{"formula": "Ti3SiN(130) surface", "sg": "Cmcm, orthorhombic", "xc": "DFT-r2SCAN", "remark": "on (130), next to Si and Ti", "r2SCAN energy of H2 fragments coadsorbed on neighboring sites [eV]": -1.68}
{"formula": "glassy Ta-Zr-O (cation ratio Ta:Zr = 69:31)", "xc": "r2SCAN+rVV10", "remark": "a learned potential made the glass", "vibrational specific heat (harmonic, T = 500 K) [kJ/(kg K)]": 0.386, "vibrational specific heat (harmonic, T = 600 K) [kJ/(kg K)]": 0.400}
{"formula": "K2ZnSiSe4", "sg": "Fddd, orthorhombic", "case": "T/K = 300", "xc": "r2SCAN+rVV10", "κL,a [W/m-K]": 1.0, "LTC along the b-axis [W/m-K]": 0.37, "κ_lat (c axis) [W/m-K]": 0.45}
{"formula": "glassy Si-Al-Hf-O (cation ratio Si:Al:Hf = 40:31:29)", "xc": "r2SCAN+rVV10", "remark": "a learned potential made the glass; this method failed its lab check; its conductivities tend to be low", "Allen-Feldman thermal conductivity at room temperature [W/m-K]": 0.732, "300 K thermal diffusivity [mm²/s]": 0.345}
{"formula": "BaAg2SiSe2S2", "sg": "C2, monoclinic", "case": "negative charge carriers (e⁻)", "xc": "r2SCAN with spin–orbit coupling", "Seebeck coefficient at room temperature and a carrier concentration of 1e+18 cm⁻³ [μV K⁻¹]": -325, "Seebeck coefficient at room temperature and a carrier concentration of 1e+19 cm⁻³ [μV K⁻¹]": -146, "Seebeck coefficient at room temperature and a carrier concentration of 1e+20 cm⁻³ [μV K⁻¹]": -51}
{"formula": "AuInSn", "sg": "P63mc", "xc": "DFT-HSE06", "electronic DOS in a window of about ±0.2 eV centered on the Fermi energy [states/eV per atom]": 0.378}
{"formula": "Zr3WN6", "sg": "Cmc21", "case": "at 300 K", "xc": "DFT-r2SCAN", "upper cut-off frequency enclosing 50% of the integrated spectral thermal conductivity κ(ω) for 100 nm grains [cm-1]": 75, "upper cut-off frequency enclosing 90% of the integrated spectral thermal conductivity κ(ω) for 100 nm grains [cm-1]": 245}
{"formula": "CuCo2(PO4)2", "sg": "P-1, triclinic", "xc": "r2SCAN+U shifted to the HSE06 gap", "principal index of refraction at λ = 589 nm with vibration direction 18° from c": 1.71, "index of refraction at 589 nm along a principal axis tilted 23° from b": 1.81, "principal refractive index at 589 nm (40° from a)": 1.87}
{"formula": "MgTiAu4", "sg": "Cmmm, orthorhombic", "xc": "DFT-PBEsol", "Debye temperature from elastic constants [K]": 235.5}
{"formula": "Mg6AlS8", "sg": "Fm-3m, cubic", "xc": "DFT-r2SCAN", "total magnetic moment per atom [μ_B/atom]": 0.0}
{"formula": "MnZr(BO3)2", "sg": "R-3, rhombohedral", "xc": "r2SCAN+U", "shear modulus [GPa]": 66.9, "Young's modulus of elasticity [GPa]": 174, "Poisson's ratio σ": 0.30, "theoretical density [g/cm^3]": 4.21, "incompressibility K [GPa]": 141, "universal anisotropy index A^U": 0.85}
{"formula": "RhInGe", "sg": "P-62m, hexagonal", "xc": "DFT-r2SCAN", "partial DOS of Rh 4d states at EF per eV and Rh atom": 0.47, "partial DOS of In 5s states at EF per eV and In atom": 0.075, "partial DOS of In 5p states at EF per eV and In atom": 0.17, "partial DOS of Ge 4s states at EF per eV and Ge atom": 0.091, "partial DOS of Ge 4p states at EF per eV and Ge atom": 0.31}